Simulation summary

In0.375Al0.3125Ga0.3125P/GaP0.4375As0.5625 interface, coherently strained to (001)-oriented GaAs
functional: HSE06+SOC
valence band offset (In0.375Al0.3125Ga0.3125P relative to GaP0.4375As0.5625): -0.516 eV
calculated band gap of In0.375Al0.3125Ga0.3125P: 2.097 eV
calculated band gap of GaP0.4375As0.5625: 1.672 eV